Calculated properties

Formula	Space group	Method	Result
hafnium digermanide (HfGe<sub>2</sub>)	No. 59	DFT (r2SCAN)	unit cell volume 217.0 Å³; number of atoms in the cell 12; volume per atom 18.08 Å³
Cu<sub>24</sub>MnSn<sub>3</sub>W<sub>4</sub>S<sub>32</sub>	No. 121	DFT (r2SCAN)	unit cell volume 2381 Å³; number of atoms in the cell 128
CrMnGaC	No. 160	DFT (r2SCAN)	unit cell volume (hexagonal axes, Z = 3) 140.6 Å³; volume per atom 11.72 Å³
BaIn<sub>4</sub>	No. 139	DFT (PBEsol)	unit cell volume (Z = 2) 292.7 Å³
Pd<sub>5</sub>Sn	No. 12	DFT (r2SCAN)	unit cell volume (12 atoms) 188.0 Å³; volume per atom 15.67 Å³
hexagonal cadmium(II) telluride	-	WC	unit cell volume (Z = 2) 135.8 Å³; volume per atom 33.94 Å³
Au<sub>2</sub>SnSe<sub>3</sub>	No. 9	r2SCAN+rVV10	unit cell volume (96 atoms) 2501 Å³; volume per atom 26.05 Å³
gahnite (zinc aluminate)	-	DFT (PBEsol)	unit cell volume 531.1 Å³; number of atoms in the cell 56; volume per atom 9.484 Å³
MnP-type IrSi	Pnma	MACE-MPA-0 (machine-learned potential)	unit cell volume (8 atoms) 115.2 Å³; volume per atom 14.40 Å³
NbW<sub>2</sub>Mo	No. 10	DFT (r2SCAN)	unit cell volume 65.21 Å³; number of formula units Z 1
CdHgSeTe	P4/nmm	DFT (PBEsol)	unit cell volume 201.4 Å³; number of formula units Z 2
CaAu<sub>3</sub>Ga	No. 107	DFT (r2SCAN)	unit cell volume 207.7 Å³; number of atoms in the cell 10; volume per atom 20.77 Å³